FeF3 [Pm-3m] was studied in r2SCAN+U (remark: has imaginary modes), where its most imaginary phonon frequency equals -48 cm-1, its highest phonon frequency equals 670 cm-1 and its highest longitudinal phonon frequency at gamma equals 670 cm-1.
a (211)-oriented tetragonal Mg<sub>3</sub>BN<sub>3</sub> surface [P4/mmm] (top layer a half layer of Mg, then Mg and N, from the bulk band edges) was studied in DFT-HSE06, where its surface electron affinity equals 2.4 eV.
NbVCSe2 [P3m1] was studied in r2SCAN+rVV10 (remark: metallic, and in good metals electrons carry most of the heat), where its bulk over shear modulus equals 1.48, its longitudinal sound speed equals 4.55 km/s, its transverse sound speed equals 2.71 km/s, its mean sound speed equals 3.01 km/s, its Debye temperature equals 354 K and its minimum lattice thermal conductivity equals 0.87 W/(m K).
tetragonal Zn<sub>3</sub>AuPd<sub>2</sub> [P4/mmm] (+1.5% biaxial strain parallel to (001), zero out-of-plane strain) was studied in vdW-DF3-opt1, where its density of states within about 0.2 eV of the Fermi level equals 0.301 states/eV per atom, its energy relative to the unstrained cell equals 6.211 meV/atom and its mean in-plane stress, positive in tension equals 4.395 GPa.
Within DFT-r2SCAN, La2Ag2Sn [P4/mbm] is found to have a states at the Fermi level per eV per atom of its element (La 5d) of 0.93, a states at the Fermi level per eV per atom of its element (La 4f) of 0.088, a states at the Fermi level per eV per atom of its element (Ag 4d) of 0.048, a states at the Fermi level per eV per atom of its element (Sn 5s) of 0.013 and a states at the Fermi level per eV per atom of its element (Sn 5p) of 0.36.
Within DFT-r2SCAN, the 99Ru Mössbauer spectrum of tetragonal AuRu<sub>2</sub>La<sub>5</sub> [I4/mcm] is found to have an isomer shift against Ru metal (Ru) of 0.19 mm/s, a quadrupole coupling (Ru) of -0.32 mm/s, a field gradient Vzz (Ru) of -4.15 ×10²¹ V/m² and a field gradient's asymmetry (Ru) of 0.43.
Within Boltzmann equation in r2SCAN, orthorhombic AlSbO<sub>4</sub> [Cmmm] (temperature: 300) is found to have a mean lattice thermal conductivity at 300 K by the Boltzmann equation in r2SCAN of 43.92 W/(m K), a lattice thermal conductivity in its worst direction at 300 K by the Boltzmann equation in r2SCAN of 27.70 W/(m K), a ratio of the best direction's lattice thermal conductivity to the worst's at 300 K by the Boltzmann equation in r2SCAN of 2.11, a mean width of the phonons, as a share of their frequency, at 300 K by the Boltzmann equation in r2SCAN of 0.76 % and a share of the lattice thermal conductivity that is tunnelling between modes at 300 K by the Boltzmann equation in r2SCAN of 0.62 %.
orthorhombic Fe<sub>2</sub>KGeN [Cmcm] was studied in r2SCAN+DMFT at 600 K with a fixed double counting, where its magnetic ions' share of the states at the poorer edge of the gap by DMFT, taken as 0 if there is no gap or a wide band sets it equals 0.00 %.
Within DFT-r2SCAN, orthorhombic Cr<sub>5</sub>Te [Cmmm] (8 GPa) is found to have a calculated band gap of 0.0 eV.
Interstitial O in distorted infinite-layer FeCaO<sub>2</sub> was studied in r2SCAN+U, where its binding energy of one added O atom equals 1.88 eV, its volume that one added O atom takes up equals 7.7 Å³, its change of the cell's net moment with one O atom added equals 0.00 μB and its size of the change of volume on adding one O atom equals 7.66 Å³.
trigonal WScAcO<sub>6</sub> [P-31c] was studied in r2SCAN shifted to the HSE06 gap, where its onset of direct absorption at 1 per μm equals 5.14 eV, its calculated onset above band gap equals 0.29 eV, its onset of direct absorption at 10 per μm equals 5.32 eV, its direct absorption at 589 nm equals 0.00 per μm and its efficiency of an ideal solar cell 0.5 μm thick by direct absorption equals 0.0 %.
Within DFT-r2SCAN, tetragonal SnCu<sub>2</sub>Zr<sub>2</sub>SiAs<sub>2</sub> [P-4m2] is found to have a mean Bader charge (Zr) of 1.56 e, a mean Bader charge (Cu) of 0.10 e, a mean Bader charge (Sn) of -0.35 e, a mean Bader charge (Si) of -0.75 e and a mean Bader charge (As) of -1.11 e.
C3H7O8Yb [P-1] was studied in r2SCAN+rVV10, where its electron density of states mass equals 20 m_e, its effective density of conduction states at 300 K equals 2.2e+21 per cm³, its distance to the next conduction band of its spin equals 0.00 eV, its distance to the conduction bottom of the other spin equals 4.12 eV, its hole mass equals 47 m_e and its hole density of states mass equals 17 m_e.
monoclinic Pa<sub>2</sub>OF<sub>8</sub> [C2/m] was studied in DFT-r2SCAN, where its mean electron effective mass equals 12.00 m_e.
Within r2SCAN+rVV10, tetragonal Sn<sub>2</sub>CdBeAs<sub>4</sub> [I-4] (300 K) is found to have a lattice thermal conductivity of 12 W/(m K), an isotopically pure lattice thermal conductivity of 13 W/(m K), a lattice thermal conductivity in 100 nm grains of 4.8 W/(m K), a lattice thermal diffusivity of 7.9 mm²/s, an isochoric heat capacity of 1.53 MJ/(m³ K) and a heat capacity weighted anharmonic linewidth percent of frequency of 0.55.
orthorhombic BiRh<sub>5</sub>Mg<sub>6</sub> [Immm] was studied in DFT-r2SCAN, where its colour CIELAB (L*) equals 83, its colour CIELAB (a*) equals 0.00, its colour CIELAB (b*) equals 9 and its colour CIELAB (C*) equals 9.
trigonal Ga<sub>2</sub>Tl<sub>2</sub>STe<sub>3</sub> [P3m1] was studied in rVV10, where its lowest optical phonon at the zone centre (negative if imaginary) equals 14.66 cm⁻¹.
Within DFT-r2SCAN, V2MoO8 [C2/m] is found to have a calculated band gap of 0.1 eV.
tetragonal Cu<sub>3</sub>CoMg<sub>4</sub> [P4/mmm] was studied in DFT-PBEsol, where its elastic constant C13 equals 66.33 GPa, its elastic constant C33 equals 108.2 GPa, its elastic constant C44 equals 71.87 GPa, its largest spin moment on one atom equals 0.948 μB, its Poisson's ratio (Hill average) equals 0.279 and its longitudinal speed of sound in a polycrystal equals 5.256 km/s.
Within DFT-r2SCAN, tetragonal Nd<sub>4</sub>Na<sub>5</sub>Si<sub>4</sub>O<sub>16</sub>F [I-4] is found to have a static dielectric constant of 12.
Within DFT-r2SCAN, trigonal PdBaSeO<sub>6</sub> [P312] is found to have an energy above hull of 113 meV/atom, a cohesive energy of 4.14 eV/atom and a density of 5.41 g/cm³.
Within DFT-HSE06, a vacancy on the F sublattice in monoclinic TiBa<sub>2</sub>OF<sub>6</sub> [Cc] (on the 4a site, fractional coordinates 0.32, 0.46, 0.05) (remark: further charges may be stable) is found to have a transition level above valence band (+1/0) of 4.81 eV and a transition level below conduction band (+1/0) of 1.05 eV.
Within DFT-HSE06, K6TcP4 [P63mc] is found to have a calculated gap of one spin of 1.31 eV.
Within SevenNet-0 (machine-learned potential), orthorhombic Pd<sub>8</sub>CuCo [Cmmm] (3 GPa) is found to have a lowest optical phonon at the zone centre (negative if imaginary) of 82.08 cm⁻¹.